DFT results

Formula, Symmetry, Theory, Result
Sc5Co4Pt intermetallic, "P4/mmm, #123", r²SCAN + spin-orbit coupling, "orbital moments (spins along c, Pt) 0.000 μB; orbital moments (spins along [110], Pt) 0.020 μB"
YMgCo intermetallic, "Cmcm, #63", r²SCAN + spin-orbit coupling, "orbital moments (spins along c, Co) 0.054 μB"
La2FeSi, R3m, r²SCAN + spin-orbit coupling, "orbital moments (spins along a, Fe) 0.055 μB"
NbFe4In intermetallic, "F-43m, #216", r²SCAN + spin-orbit coupling, "orbital moments (spins along a, Nb) -0.027 μB; orbital moments (spins along a, Fe) 0.048 μB; orbital moments (spins along a, In) 0.002 μB"